Compound & Space group & Method & Energy of mixing from RbCl and RbI in the Fm-3m structure [meV/atom] \\
\hline
Rb$_{2}$ICl & P4/mmm & PBE+D3 & 40.70 \\